Simulation summary

Within r²SCAN, V3S5 (P-1, triclinic) (remark: has imaginary modes; without LO-TO splitting) is found to have a top zone-centre optical mode of 401 1/cm.
Within MACE-MPA-0 (machine-learned potential), In3Ga2P5 (I-4m2) (remark: without LO-TO splitting) is found to have a top zone-centre optical mode of 341 1/cm.
Within r²SCAN, Sr2CuZnO4 (P4/mmm) (+2% biaxial strain in the (001) plane) (remark: without LO-TO splitting) is found to have a top zone-centre optical mode of 764 1/cm.
GaAlSb2 (R3m, rhombohedral) was studied in r²SCAN+rVV10 (remark: without LO-TO splitting), where its top zone-centre optical mode equals 324 1/cm.